At the HSE06 + spin-orbit coupling level, conduction-band electrons in In4P6N12S (Cm) shows a S (600 K, doping 1e+18 cm⁻³) of -688 μV K⁻¹, a S (600 K, doping 1e+19 cm⁻³) of -490 μV K⁻¹, a S (600 K, doping 1e+20 cm⁻³) of -298 μV K⁻¹ and a S (600 K, doping 1e+21 cm⁻³) of -128 μV K⁻¹.
At the r²SCAN level, a (110)-oriented surface of CaLaInGa (F-43m) (slab thickness = 10.7 Å) shows a mean nearest-neighbor separation of 3.203 Å, a slab thickness d between the centres of the outermost atoms of 8.832 Å and a shortest interatomic distance d_min of 3.158 Å.